Sc₄TiO₈ [No. 12] | r²SCAN | average first-shell bond length around the Sc site: 2.090 Å